DFT results

tetragonal YFe₂ [#141] | r2SCAN meta-GGA | density: 6.68 g/cm3
tetragonal Pb₃SnTi₂O₉ [#99] | HSE06 hybrid DFT | density: 7.824 g/cm3 | average nearest-neighbour interatomic distance: 2.011 Å | cell parameter a: 3.832 Å | avg. NN distance at the Sn site (5 neighbors): 2.020 Å
Bi2FeGaO6 [R3] | r2SCAN+U | density: 8.58 g/cm3
Rb4MgP2 [R-3m] | r2SCAN meta-GGA | density: 2.466 g/cm3 | average nearest-neighbour interatomic distance: 3.004 Å | cell parameter a: 6.006 Å | lattice parameter c: 27.69 Å | avg. NN distance at the Mg site (2 neighbors): 2.379 Å